Computed values

With DFT-r2SCAN, we obtain for LiPt2CdH [P4/mmm] an interband ε2 (3 eV) of 9.8 and an interband ε2 (5 eV) of 6.5.

With DFT-r2SCAN, we obtain for HfZr2NiIr2Al3 [Amm2, no. 38] an interband ε2 (3 eV) of 17 and an interband ε2 (5 eV) of 10.